## CdBe3S3Se (Pmm2)
SevenNet-l3i5+D3(BJ) (machine-learned potential) results
lowest optical phonon at the zone centre (negative if imaginary): 61.82 cm⁻¹

## InSc2MgN (P4/mmm, no. 123)
r²SCAN results
lowest optical phonon at the zone centre (negative if imaginary): 151.5 cm⁻¹

## SnTi2CaSrO8 (Cm, no. 8)
GGA-PBEsol results
lowest optical phonon at the zone centre (negative if imaginary): 44.86 cm⁻¹

## Zn2ScLa (P4/mmm, no. 123)
BEEF-vdW results
lowest optical phonon at the zone centre (negative if imaginary): 106.2 cm⁻¹

## Ba4PbO5 (I4), +1% biaxial strain in the (001) plane
r²SCAN results
lowest optical phonon at the zone centre (negative if imaginary): -79.25 cm⁻¹
mean electronic relative permittivity: 4.495
long-wavelength refractive index (mean over directions): 2.120
birefringence (extraordinary less ordinary index): -0.050

## Ag2HgGeS4 (I-42m), -1% biaxial strain in the (001) plane
HSE results
lowest optical phonon at the zone centre (negative if imaginary): 29.80 cm⁻¹

## B2 InRh, (001) biaxial strain, ε = -2%
HSE results
lowest optical phonon at the zone centre (negative if imaginary): 169.3 cm⁻¹

## HfRuIr6 (P4/mmm)
GGA-PBEsol results
lowest optical phonon at the zone centre (negative if imaginary): 120.9 cm⁻¹
resistivity from phonons at 300 K (in the basal plane): 15.34 μΩ cm
resistivity from phonons at 300 K (along c): 14.54 μΩ cm
electron-phonon coupling constant λ: 0.388
electrons' mean free path at 300 K: 5.654 nm

## Sn3Ge3Pb4 (R3m, no. 160)
GGA-PBEsol results
lowest optical phonon at the zone centre (negative if imaginary): 16.17 cm⁻¹

## TiSi (Cmmm, no. 65), under uniaxial strain of +1.5% in the [001] direction
SG4 results
lowest optical phonon at the zone centre (negative if imaginary): 151.6 cm⁻¹

## Ta2Se (P4/nmm), +2% biaxial strain in the (001) plane
rVV10 results
lowest optical phonon at the zone centre (negative if imaginary): 45.12 cm⁻¹

## ScY2MgN (P4/mmm, no. 123)
GGA-PBEsol results
lowest optical phonon at the zone centre (negative if imaginary): 116.1 cm⁻¹
resistivity from phonons at 300 K (in the basal plane): 50.67 μΩ cm
resistivity from phonons at 300 K (along c): 57.72 μΩ cm
electron-phonon coupling constant λ: 0.346
electrons' mean free path at 300 K: 4.249 nm